Computed values

Ca2InBi6 (C2/m); r²SCAN+rVV10; unscreened free-carrier plasma energy ħω_p: 3.88 eV; minimum unscreened plasma energy over polarizations: 2.64 eV; lowest volume plasmon energy Ep: 12.83 eV; plasmonic quality factor −ε1/ε2 at 633 nm: 0.48; αs (opaque sample): 34 %; T_lum (film thickness 10 nm): 20 %
Rb2NaMnF6 (I4/mmm); HSE06 hybrid DFT; calculated band gap: 3.6 eV
K2U2VSe6 (C2/m); r²SCAN+rVV10; U-projected spin moment magnitude from a calculation with spin-orbit coupling: 1.97 Bohr magnetons; V-projected spin moment magnitude from a calculation with spin-orbit coupling: 2.38 Bohr magnetons; net spin moment with SOC: 6.78 μB per formula unit
Ti2Pt2SnSi (Pm), Si-site vacancy (VSi), site 1a at 0.25 0 0.24; DD-RSH-CAM; (1-/2-) charge transition level above the VBM: 0.79 eV; (1-/2-) charge transition level below the CBM: 0.43 eV; (2-/3-) charge transition level above the VBM: 0.96 eV; (2-/3-) charge transition level below the CBM: 0.26 eV; (3-/4-) charge transition level above the VBM: 1.22 eV
Zr3CoGa (C2/m); r2SCAN meta-GGA; dNN(Co–Co): 2.26 angstrom; minimum Zr–Co interatomic distance: 2.47 angstrom; dNN(Ga–Ga): 2.50 angstrom
YScMg14 (P4/mmm); r2SCAN meta-GGA; modulus of elasticity in shear: 27.1 GPa; Young's modulus: 66.7 GPa; lateral contraction ratio ν: 0.23; density ρ: 2.12 g/cc; bulk modulus: 41.4 GPa; universal anisotropy: 1.7
La5Ge3S (P63/mcm); r2SCAN meta-GGA; ρ × λ (worst axis): 66.8 ×10⁻¹⁶ Ω m²; transport spin polarization Pt: 75 %
CoMn2Se4 (C2/m); r2SCAN meta-GGA; mean atomic volume: 19 Å^3/atom
Cd2SnS2Se(11-20) slab (P3m1), 7.9 Å film; SOGGA; calculated direct band gap: 0.686 eV
Na2SrBe2F8 (R-3m); r2SCAN meta-GGA; hull distance: 16 meV per atom; cohesion energy: 4.98 eV atom⁻¹; density ρ: 3.41 g/cc
Ni2GaSi (P4/mmm); r2SCAN meta-GGA; Ni-3d N(EF) per eV per Ni atom: 0.22; Ga-4s N(EF) per eV per Ga atom: 0.065; Ga-4p N(EF) per eV per Ga atom: 0.16; Si-3p N(EF) per eV per Si atom: 0.13
NiPd(BO3)2 (R-3); HSE06 hybrid DFT; largest absolute integrated magnetization in any Ni atomic sphere: 1.73 Bohr magnetons